First-principles data

r2SCAN predicts that K<sub>3</sub>RbH<sub>4</sub> in Pm-3m has a cell volume of 190.9 Å³ and a number of formula units Z of 1.

r2SCAN gives Mn2OSe in P-4m2 a cell volume (4 atoms) of 68.60 Å³.

PBEsol predicts that Ga<sub>3</sub>Ru<sub>2</sub>Y<sub>2</sub> in C2/m has a cell volume of 255.6 Å³ and a number of atoms in the cell of 14.

r2SCAN gives HgNi<sub>2</sub>Lu<sub>2</sub> in Cmmm a cell volume of 187.9 Å³, a number of formula units Z of 2 and a volume per atom of 18.79 Å³.

r²SCAN+rVV10 gives Ti<sub>3</sub>HfO<sub>8</sub> in Cm a cell volume of 299.5 Å³ and a number of formula units Z of 2.

r2SCAN predicts that Pt3Ge2 in Pnma has a cell volume (20 atoms) of 344.0 Å³ and a volume per atom of 17.20 Å³.

r2SCAN predicts that Ga<sub>3</sub>AlHgSb<sub>4</sub>Te in Pm has a cell volume of 602.8 Å³ and a number of formula units Z of 2.

r2SCAN gives NiAl<sub>3</sub> (nickel trialuminide) in C2/m a cell volume of 110.8 Å³, a number of formula units Z of 2 and a volume per atom of 13.85 Å³.

HSE12 predicts that CuIn in Pmma has a cell volume of 70.11 Å³ and a number of formula units Z of 2.

r2SCAN predicts that AlHo<sub>3</sub>N in Pm-3m has a cell volume (5 atoms) of 105.2 Å³.

r2SCAN gives VCrP in Ima2 a cell volume (36 atoms) of 428.0 Å³.

r²SCAN+rVV10 gives Rb3Au7 in Cmmm a cell volume (Z = 2) of 538.8 Å³ and a volume per atom of 26.94 Å³.